{"formula": "Y5Rh2Ag", "sg": "I4/mcm", "xc": "r2SCAN", "unscreened Drude plasma frequency ħω_p [eV]": 2.18, "unscreened plasma energy (minimum over polarisation directions) [eV]": 2.07, "lowest plasmon energy [eV]": 11.24, "LSPR quality factor −ε′/ε″ (λ = 633 nm)": 0.24, "absorptance averaged over the solar spectrum in the opaque limit [%]": 41, "luminous transmittance T_lum for a 10 nm thin film [%]": 30}
{"formula": "LaPd5Ag2", "sg": "I4/mmm", "case": "(100) surface, 4.2 Å film", "xc": "HSE06", "DOS near EF (about ±0.2 eV) [states/eV per atom]": 0.220}
{"formula": "Ti2Pd3In", "sg": "#164", "xc": "r2SCAN", "450 nm reflectance [%]": 41, "550 nm reflectance [%]": 43, "633 nm reflectance [%]": 46, "650 nm reflectance [%]": 47}
{"formula": "SrAu3", "sg": "#62", "xc": "r2SCAN", "bulk resistivity times mean free path along the axis where the product is largest [×10⁻¹⁶ Ω m²]": 30.8}
{"formula": "Mg3Nb2O8", "sg": "C2/m", "case": "electrons", "xc": "r2SCAN + spin-orbit coupling", "thermoelectric power (TEP) at 900 K with doping of 1e+18 per cubic centimetre [uV/K]": -848, "thermoelectric power (TEP) at 900 K with doping of 1e+19 per cubic centimetre [uV/K]": -650, "thermoelectric power (TEP) at 900 K with doping of 1e+20 per cubic centimetre [uV/K]": -452, "thermoelectric power (TEP) at 900 K with doping of 1e+21 per cubic centimetre [uV/K]": -255}
{"formula": "Ti2NbMo3", "sg": "#12", "xc": "PET-MAD-S 1.6 (machine-learned potential)", "Hill shear modulus [GPa]": 56.21, "Hill-averaged Young's modulus [GPa]": 149.8, "highest Gamma-point phonon wavenumber of the calculated cell [cm⁻¹]": 257.6, "Poisson's ratio (Hill)": 0.333, "longitudinal wave speed cL in a polycrystal [km s⁻¹]": 5.285, "polycrystalline shear wave velocity [km s⁻¹]": 2.646}
{"formula": "Y2AgAuO4", "sg": "#187", "case": "at 600 K", "xc": "r2SCAN", "phonon frequency at which cumulative κ_lat reaches 50% of the total [cm⁻¹]": 53, "phonon frequency at which cumulative κ_lat reaches 90% of the total [cm⁻¹]": 203}
{"formula": "Sb2S3", "sg": "#12", "xc": "HSE06 + spin-orbit coupling", "intrinsic S at 900 K [uV/K]": -432}
{"formula": "Ho(TeO3)Cl", "sg": "#62", "xc": "r2SCAN", "VB1–VB2 splitting [eV]": 0.00}
{"formula": "Sr4SbAsN", "sg": "#63", "xc": "r2SCAN+rVV10", "volume [Å^3/atom]": 29.4}
{"formula": "ErYO2(OH)2", "sg": "#6", "xc": "r2SCAN", "me* along b [mₑ]": 0.41, "conduction-band effective mass 8° off the bc-plane normal [mₑ]": 0.51, "effective electron mass at 8° to the c direction [mₑ]": 0.59}
{"formula": "ZrSc2Pt3Hg3", "sg": "#38", "case": "on the lattice of ZrSc2Pt3Zn3", "xc": "r2SCAN+D3(BJ)", "calculated band gap Eg [eV]": 0.00}
{"formula": "MoSi2(110) [I4/mmm] grown on Pd3P2S8(0001) [P-3m1]", "xc": "r2SCAN+rVV10", "remark": "this method failed a lab check: work of separation", "W_sep [J m⁻²]": 0.23}
{"formula": "Cs2HgO2(001) [I4/mmm] grown on MoTe2(0001) [P63/mmc]", "xc": "r2SCAN+rVV10", "W_sep [J m⁻²]": 0.25, "shortest distance across the interface [Å]": 3.99, "interface dipole [eV]": -1.63}
{"formula": "BaCe2ZnS5", "sg": "#140", "xc": "r2SCAN", "Ba 5p electron count per atom (filled states)": 6.0, "VBM-referenced center of mass of the occupied Ba 5p partial DOS [eV]": -13.44, "Ce 5d electron count per atom (filled states)": 1.8, "Ce 4f electron count per atom (filled states)": 1.2, "VBM-referenced center of mass of the occupied Ce 4f partial DOS [eV]": -0.37, "Zn 3d electron count per atom (filled states)": 10}
{"formula": "Sr2In2O5", "sg": "#12", "case": "vacancy on the Sr sublattice (V(Sr)), in the growth that favours it most", "xc": "r2SCAN with HSE06 band edges", "remark": "further charges may be stable", "formation energy in the +2 charge state with the Fermi level at the valence band maximum [eV]": 2.41, "formation energy in the 0 charge state with the Fermi level at the valence band maximum [eV]": 3.18, "formation energy in the -1 charge state with the Fermi level at the valence band maximum [eV]": 3.59, "formation energy in the -2 charge state with the Fermi level at the valence band maximum [eV]": 4.85}
{"formula": "K2BaTa2O7", "sg": "#139", "xc": "r2SCAN", "wavenumber of the lowest-lying optical phonon at the Brillouin zone centre (negative if imaginary) [cm⁻¹]": 69.07}
{"formula": "Ca(001) on Ta-ended Ta2N(10−11) (ε-Fe2N structure)", "xc": "r2SCAN+rVV10", "W_sep [J m⁻²]": 2.42, "work of adhesion (limited to the metal's work of cohesion) [J m⁻²]": 1.10, "angle of contact [degrees]": 0, "interfacial spacing d [Å]": 1.73}
{"formula": "CaReO4Cl·2H2O", "sg": "#63", "case": "(130) surface plane, outermost layer O (out of ReO4), subsurface ClH2, ReO3 (out of ReO4) and Ca, from the bulk band edges", "xc": "r2SCAN", "CBM depth below vacuum [eV]": 4.33}
{"formula": "Si4CGe3", "sg": "#115", "xc": "r2SCAN+rVV10+SOC", "volume [Å^3/atom]": 18.0}
{"formula": "Rb4OBr2", "sg": "#139", "xc": "HSE06 + spin-orbit coupling", "undoped Seebeck coefficient α at 900 K (scattering rate ∝ DOS) [uV/K]": -926}
{"formula": "Mg4BiSbN6", "sg": "#8", "xc": "PET-MAD-S 1.6 (machine-learned potential)", "Hill shear modulus [GPa]": 60.51, "Hill-averaged Young's modulus [GPa]": 154.2, "highest Gamma-point phonon wavenumber of the calculated cell [cm⁻¹]": 724.8, "Poisson's ratio (Hill)": 0.274, "longitudinal wave speed cL in a polycrystal [km s⁻¹]": 6.212, "polycrystalline shear wave velocity [km s⁻¹]": 3.466}
{"formula": "AgIn3Se5", "sg": "#1", "xc": "r2SCAN+rVV10 and r2SCAN", "remark": "signs depend on the cell's orientation", "d21 [pC/N]": 1.2, "d22 [pC/N]": -0.2, "d23 [pC/N]": 0.4, "d24 [pC/N]": 3.3, "d25 [pC/N]": -8.3, "d26 [pC/N]": 4.4}
{"formula": "Na4AuBi", "sg": "I41/amd", "xc": "r2SCAN", "magnetic moment per atom [μB/atom]": 0.00}
{"formula": "AgGaSe2(101) [I-42d] on top of CdSnP2(101) [I-42d]", "xc": "r2SCAN+rVV10 with HSE06 band edges", "remark": "this method missed its lab check", "band offset VBM(AgGaSe2) − VBM(CdSnP2) [eV]": -0.13, "band offset CBM(AgGaSe2) − CBM(CdSnP2) [eV]": 0.06}
{"formula": "Cs2Tl2PdSn2Te9", "sg": "#132", "xc": "r2SCAN+rVV10", "calculated band gap Eg [eV]": 0.82}
{"formula": "15R-SiC", "sg": "R3m", "case": "Se substituting for Si (site 3 of 5), 1 in 35", "xc": "PBEsol", "energy of substitution [eV]": 5.82}
{"formula": "YRhWO6", "sg": "#4", "xc": "r2SCAN", "E_form [eV atom⁻¹]": -2.39}
{"formula": "NbMoRh6", "sg": "#123", "xc": "r2SCAN", "principal component of the electric field gradient at the niobium site [×10²¹ V/m²]": -0.68, "EFG asymmetry parameter η at the Nb site": 0.00, "absolute value of the nuclear quadrupole coupling constant of niobium [MHz]": 5.28, "highest NQR transition frequency for Nb [MHz]": 0.880, "principal component of the electric field gradient at the molybdenum site [×10²¹ V/m²]": 0.75, "EFG asymmetry parameter η at the Mo site": 0.00}
{"formula": "Al3Ni on amorphous ZrO2", "xc": "r2SCAN with HSE06 band edges", "remark": "a learned potential made the glass; doubtful", "Schottky barrier to the valence band [eV]": 4.254}
{"formula": "schafarzikite-type MgSb2O4", "xc": "r2SCAN", "dE_g/dT at 300 K [meV/K]": -0.45, "zero-point renormalisation (ZPR) of Eg [meV]": -306, "band-gap renormalisation ΔEg at T = 300 K [meV]": -381, "change in band gap from 0 to 300 K [meV]": -75, "mean optical dielectric constant": 4.20}
{"formula": "TiIr4Ga3", "sg": "#51", "xc": "r2SCAN", "Ti 3d partial density of states at the Fermi level per eV per Ti atom": 0.32, "Ir 5d partial density of states at the Fermi level per eV per Ir atom": 0.54, "Ga 4s partial density of states at the Fermi level per eV per Ga atom": 0.037, "Ga 4p partial density of states at the Fermi level per eV per Ga atom": 0.12}